Calculated properties

According to r²SCAN+rVV10, La6Bi5Sb (space group C2/m) has an energy above hull of 1 meV/atom, a cohesive energy of 4.75 eV/atom, a states at Fermi level of 0.08 per eV per atom, an unenhanced Sommerfeld coefficient of 2.2 mJ/(mol K²), a density of 7.67 g/cm³ and a formation energy with spin-orbit coupling of -1.335 eV/atom.

According to r²SCAN, Pd2ZnAl4 (space group P4/mmm) has an energy above hull of 60 meV/atom, a cohesive energy of 3.95 eV/atom, a states at Fermi level of 0.24 per eV per atom, an unenhanced Sommerfeld coefficient of 3.92 mJ/(mol K²) and a density of 5.90 g/cm³.

According to r²SCAN, Ni2CuAl3 (space group P4/mmm) has an energy above hull of 13 meV/atom, a cohesive energy of 4.54 eV/atom, a states at Fermi level of 0.30 per eV per atom, an unenhanced Sommerfeld coefficient of 4.32 mJ/(mol K²) and a density of 5.99 g/cm³.

According to r²SCAN, Ca2Ag5Al5 (space group Amm2) has an energy above hull of 37 meV/atom, a cohesive energy of 3.29 eV/atom, a states at Fermi level of 0.27 per eV per atom, an unenhanced Sommerfeld coefficient of 7.6 mJ/(mol K²) and a density of 5.16 g/cm³.